Computed values

Ti5N2 [C2/c] / DFT-r2SCAN / median-to-maximum ratio of the plasma frequencies along the three principal axes 0.83 / solar absorption efficiency of a flat surface 45 % / luminous transmittance in daylight (10 nm film) 24 % / negative of the ratio of the real to the imaginary part of the permittivity at 633 nm 0.00 / optical reflectivity at a wavelength of 633 nm 49 % / variation of reflectance R with polarisation at 633 nm 3 points
Fe4Ni [R-3m] / DFT-r2SCAN / median-to-maximum ratio of the plasma frequencies along the three principal axes 0.98 / solar absorption efficiency of a flat surface 34 % / luminous transmittance in daylight (10 nm film) 27 % / negative of the ratio of the real to the imaginary part of the permittivity at 633 nm 0.46 / optical reflectivity at a wavelength of 633 nm 62 % / variation of reflectance R with polarisation at 633 nm 2 points